We ran r2SCAN meta-GGA on Au7CdAl2 (P21) and found that its total spin moment per formula unit is 0.00 μB.

When HfInPo (#164) is calculated with r2SCAN+rVV10, the magnetic moment is 0.00 μB/formula unit.